Computed values

Within DFT-r2SCAN, Tc2Y5O12 (#12) is found to have a MFA critical temperature Tc of 482 K.

Within DFT-r2SCAN, CrB-type GaSc is found to have a MFA critical temperature Tc of 41 K, a Curie–Weiss temperature of 41 K and a magnon bandwidth W of 151 meV.

Within DFT-r2SCAN, TiVGeC (P63mc) is found to have a MFA critical temperature Tc of 109 K, a Curie–Weiss temperature of 109 K and a magnon bandwidth W of 148 meV.

Within DFT-r2SCAN, Ru2YBa3O9 (#164) is found to have a MFA critical temperature Tc of 141 K and a Curie–Weiss temperature of 140 K.

Within r2SCAN+U+rVV10, PdMn2O6 (#12) is found to have a MFA critical temperature Tc of 112 K, a magnon bandwidth W of 28 meV and a fastest spin-wave speed of 2.7 km s⁻¹.

Mn4NbHf3 (#47) was studied in DFT-r2SCAN, where its MFA critical temperature Tc equals 1010 K and its Curie–Weiss temperature equals 946 K.

Ti2MnGa2 (P4/mbm) was studied in DFT-r2SCAN, where its MFA critical temperature Tc equals 889 K, its Curie–Weiss temperature equals 889 K and its magnon bandwidth W equals 285 meV.

Ta9Co2S6 (#189) was studied in DFT-r2SCAN (remark: The state that began with all its spins parallel has lost its moments, and lies 16 meV per spin above this order in r2SCAN, which is far less than parallel spins do in the model. So its spins don't follow the model, and none of these values can be relied on), where its MFA critical temperature Tc equals 219 K and its magnon bandwidth W equals 154 meV.

Within DFT-r2SCAN, RbMgS2O8 (#147) is found to have a MFA critical temperature Tc of 124 K.

IrBa2O4 (#142) was studied in DFT-r2SCAN, where its MFA critical temperature Tc equals 312 K and its Curie–Weiss temperature equals 312 K.

MgV2O10P2 (#1) was studied in r2SCAN+U, where its MFA critical temperature Tc equals 21 K and its Curie–Weiss temperature equals 21 K.

Within DFT-r2SCAN, RuYF6 (#148) is found to have a MFA critical temperature Tc of 0.52 K, a Curie–Weiss temperature of 0.52 K and a magnon bandwidth W of 0.51 meV.

MnCa5O6 (#12) was studied in r2SCAN+U, where its MFA critical temperature Tc equals 9.1 K and its Curie–Weiss temperature equals -9.1 K.

Zn2Pt3Ti (#123) was studied in DFT-r2SCAN, where its MFA critical temperature Tc equals 459 K, its Curie–Weiss temperature equals 455 K and its magnon bandwidth W equals 708 meV.

Within DFT-r2SCAN, Fe4NiMgO8 (#160) is found to have a MFA critical temperature Tc of 727 K, a Curie–Weiss temperature of -689 K and a magnon bandwidth W of 157 meV.

FeSr2TlO5 (#36) was studied in DFT-r2SCAN, where its MFA critical temperature Tc equals 507 K, its Curie–Weiss temperature equals -510 K, its magnon bandwidth W equals 56 meV and its fastest spin-wave speed equals 29 km s⁻¹.

VNiNa2F7 (#74) was studied in r2SCAN+U, where its MFA critical temperature Tc equals 37 K and its Curie–Weiss temperature equals -60 K.

CrIn3Mg2S8 (#166) was studied in DFT-r2SCAN, where its MFA critical temperature Tc equals 12 K, its Curie–Weiss temperature equals -23 K, its magnon bandwidth W equals 3.0 meV, its fastest spin-wave speed equals 2.8 km s⁻¹ and its lowest magnon velocity equals 0.20 km s⁻¹.